DFT results

Calculations on CaZrBi in P4/nmm with r2SCAN+rVV10 yield a Fermi-level DOS projected onto Ca 3d orbitals (per eV per Ca atom) of 0.057, a Fermi-level DOS projected onto Zr 4d orbitals (per eV per Zr atom) of 0.67, a Fermi-level DOS projected onto Bi 6s orbitals (per eV per Bi atom) of 0.002 and a Fermi-level DOS projected onto Bi 6p orbitals (per eV per Bi atom) of 0.026.

Calculations on PaRu3Ga2 in P-3m1 with DFT (r2SCAN) yield a Fermi-level DOS projected onto Pa 6d orbitals (per eV per Pa atom) of 0.18, a Fermi-level DOS projected onto Pa 5f orbitals (per eV per Pa atom) of 0.22, a Fermi-level DOS projected onto Ru 4d orbitals (per eV per Ru atom) of 0.43, a Fermi-level DOS projected onto Ga 4s orbitals (per eV per Ga atom) of 0.046 and a Fermi-level DOS projected onto Ga 4p orbitals (per eV per Ga atom) of 0.12.

With DFT (r2SCAN), we obtain for PdCuGa5 in C2/c a Fermi-level DOS projected onto Pd 4d orbitals (per eV per Pd atom) of 0.14, a Fermi-level DOS projected onto Cu 3d orbitals (per eV per Cu atom) of 0.050, a Fermi-level DOS projected onto Ga 4s orbitals (per eV per Ga atom) of 0.057 and a Fermi-level DOS projected onto Ga 4p orbitals (per eV per Ga atom) of 0.18.

Calculations on La3PtZn3 in Imm2 with DFT (r2SCAN) yield a Fermi-level DOS projected onto La 5d orbitals (per eV per La atom) of 1.33, a Fermi-level DOS projected onto La 4f orbitals (per eV per La atom) of 0.15, a Fermi-level DOS projected onto Pt 5d orbitals (per eV per Pt atom) of 0.17 and a Fermi-level DOS projected onto Zn 3d orbitals (per eV per Zn atom) of 0.012.